Task: estimate the r²SCAN result for Ga2Ti7O6 (C2/m) (at 600 K).
Answer: frequency below which phonons contribute 50% of κL in 100 nm grains 110 cm^-1 and frequency below which phonons contribute 90% of κL in 100 nm grains 240 cm^-1

Task: estimate the r²SCAN+rVV10 result for CdAlBiTe (R3m) (600 K).
Answer: frequency below which phonons contribute 50% of κL in 100 nm grains 40 cm^-1 and frequency below which phonons contribute 90% of κL in 100 nm grains 83 cm^-1

Task: estimate the r²SCAN result for PbO2 (Pnma) (at 600 K).
Answer: frequency below which phonons contribute 50% of κL in 100 nm grains 68 cm^-1 and frequency below which phonons contribute 90% of κL in 100 nm grains 342 cm^-1

Task: estimate the r²SCAN result for KScO2 (R-3m) (600 K).
Answer: frequency below which phonons contribute 50% of κL in 100 nm grains 138 cm^-1 and frequency below which phonons contribute 90% of κL in 100 nm grains 347 cm^-1

Task: estimate the r²SCAN+rVV10 result for Ca3Te2S (P-3m1) (600 K).
Answer: frequency below which phonons contribute 50% of κL in 100 nm grains 63 cm^-1 and frequency below which phonons contribute 90% of κL in 100 nm grains 153 cm^-1

Q: What does r²SCAN+rVV10 give for K3Pb2PaS6 (C2/m) (300 K)?
A: The frequency below which phonons contribute 50% of κL in 100 nm grains is 38 cm^-1 and the frequency below which phonons contribute 90% of κL in 100 nm grains is 167 cm^-1.

Task: estimate the r²SCAN+rVV10 result for CaAl2Te4 (P4/nbm) (600 K).
Answer: frequency below which phonons contribute 50% of κL in 100 nm grains 45 cm^-1 and frequency below which phonons contribute 90% of κL in 100 nm grains 304 cm^-1

Q: What does r²SCAN give for half-Heusler TiPtGe (F-43m) (at 600 K)?
A: The frequency below which phonons contribute 50% of κL in 100 nm grains is 79 cm^-1 and the frequency below which phonons contribute 90% of κL in 100 nm grains is 141 cm^-1.

Task: estimate the r²SCAN result for Rb3Ta(O2)4 (I-42m) (300 K).
Answer: frequency below which phonons contribute 50% of κL in 100 nm grains 40 cm^-1

Task: estimate the r²SCAN result for BaPbGeO4 (P2_12_12_1) (300 K).
Answer: frequency below which phonons contribute 50% of κL in 100 nm grains 34 cm^-1 and frequency below which phonons contribute 90% of κL in 100 nm grains 155 cm^-1

Task: estimate the r²SCAN result for YBi2InO6 (P2_1/c) (300 K).
Answer: frequency below which phonons contribute 50% of κL in 100 nm grains 70 cm^-1 and frequency below which phonons contribute 90% of κL in 100 nm grains 201 cm^-1

Q: What does r²SCAN give for HfFeIrGa (F-43m) (600 K)?
A: The frequency below which phonons contribute 50% of κL in 100 nm grains is 86 cm^-1 and the frequency below which phonons contribute 90% of κL in 100 nm grains is 173 cm^-1.

Task: estimate the r²SCAN result for Sr3B2S6 (C2/c) (300 K).
Answer: frequency below which phonons contribute 50% of κL in 100 nm grains 57 cm^-1 and frequency below which phonons contribute 90% of κL in 100 nm grains 116 cm^-1

Task: estimate the r²SCAN+U result for CoGaAlO4 (P4_1) (600 K).
Answer: frequency below which phonons contribute 50% of κL in 100 nm grains 95 cm^-1 and frequency below which phonons contribute 90% of κL in 100 nm grains 182 cm^-1

Q: What does r²SCAN give for Li2B10H10 (P6_422) (300 K)?
A: The frequency below which phonons contribute 50% of κL in 100 nm grains is 53 cm^-1 and the frequency below which phonons contribute 90% of κL in 100 nm grains is 91 cm^-1.

Q: What does r²SCAN+rVV10 give for CdSnAsP (R3m) (600 K)?
A: The frequency below which phonons contribute 50% of κL in 100 nm grains is 45 cm^-1 and the frequency below which phonons contribute 90% of κL in 100 nm grains is 97 cm^-1.

Q: What does r²SCAN+U+rVV10 give for CsVCl3 (P63/mmc) (at 300 K)?
A: The frequency below which phonons contribute 50% of κL in 100 nm grains is 94 cm^-1 and the frequency below which phonons contribute 90% of κL in 100 nm grains is 249 cm^-1.

Q: What does r²SCAN give for ScIn(AsO4)2 (I-4m2) (300 K)?
A: The frequency below which phonons contribute 50% of κL in 100 nm grains is 94 cm^-1 and the frequency below which phonons contribute 90% of κL in 100 nm grains is 239 cm^-1.

Task: estimate the r²SCAN result for LiAlB14 (Imma) (600 K).
Answer: frequency below which phonons contribute 90% of κL in 100 nm grains 668 cm^-1

Task: estimate the r²SCAN result for Ba3HfSn2O9 (P-3m1) (300 K).
Answer: frequency below which phonons contribute 50% of κL in 100 nm grains 105 cm^-1 and frequency below which phonons contribute 90% of κL in 100 nm grains 300 cm^-1

Task: estimate the r²SCAN+U result for Ba3Mn2V4O14F2 (C2/m) (600 K).
Answer: frequency below which phonons contribute 50% of κL in 100 nm grains 53 cm^-1 and frequency below which phonons contribute 90% of κL in 100 nm grains 695 cm^-1

Q: What does r²SCAN give for Na3VO3S (R3c) (at 300 K)?
A: The frequency below which phonons contribute 50% of κL in 100 nm grains is 55 cm^-1 and the frequency below which phonons contribute 90% of κL in 100 nm grains is 207 cm^-1.

Q: What does r²SCAN give for Zn2MnAl3S8 (R-3m) (at 600 K)?
A: The frequency below which phonons contribute 50% of κL in 100 nm grains is 78 cm^-1 and the frequency below which phonons contribute 90% of κL in 100 nm grains is 200 cm^-1.

Q: What does r²SCAN give for Cu2FeSn3S8 (R-3m) (300 K)?
A: The frequency below which phonons contribute 50% of κL in 100 nm grains is 51 cm^-1 and the frequency below which phonons contribute 90% of κL in 100 nm grains is 139 cm^-1.

Q: What does r²SCAN give for ZnGaAlSe4 (I-4) (300 K)?
A: The frequency below which phonons contribute 50% of κL in 100 nm grains is 53 cm^-1 and the frequency below which phonons contribute 90% of κL in 100 nm grains is 95 cm^-1.

Q: What does r²SCAN+rVV10 give for La2AgGaSe5 (Cmc2_1) (300 K)?
A: The frequency below which phonons contribute 50% of κL in 100 nm grains is 38 cm^-1 and the frequency below which phonons contribute 90% of κL in 100 nm grains is 140 cm^-1.

Q: What does r²SCAN+U give for FePO4-II (300 K)?
A: The frequency below which phonons contribute 50% of κL in 100 nm grains is 119 cm^-1 and the frequency below which phonons contribute 90% of κL in 100 nm grains is 271 cm^-1.

Task: estimate the r²SCAN result for TlPt2S3 (P-3m1) (300 K).
Answer: frequency below which phonons contribute 50% of κL in 100 nm grains 71 cm^-1 and frequency below which phonons contribute 90% of κL in 100 nm grains 169 cm^-1

Q: What does r²SCAN give for Gd2TiO5 (P2_1/c) (600 K)?
A: The frequency below which phonons contribute 50% of κL in 100 nm grains is 53 cm^-1 and the frequency below which phonons contribute 90% of κL in 100 nm grains is 321 cm^-1.

Q: What does r²SCAN give for MgZn2BeO4 (I-42m) (600 K)?
A: The frequency below which phonons contribute 50% of κL in 100 nm grains is 111 cm^-1 and the frequency below which phonons contribute 90% of κL in 100 nm grains is 268 cm^-1.

Q: What does r²SCAN give for BaMg3(P2O7)2 (P2_1/c) (600 K)?
A: The frequency below which phonons contribute 50% of κL in 100 nm grains is 64 cm^-1 and the frequency below which phonons contribute 90% of κL in 100 nm grains is 310 cm^-1.

Task: estimate the r²SCAN+U result for CuFe2(AsO4)2(OH)2 (P-1) (300 K).
Answer: frequency below which phonons contribute 50% of κL in 100 nm grains 74 cm^-1 and frequency below which phonons contribute 90% of κL in 100 nm grains 222 cm^-1